compound	space group	functional	modulus of rigidity [GPa]	elastic modulus [GPa]
LiMgAlO3	Imm2	r2SCAN meta-GGA	135	319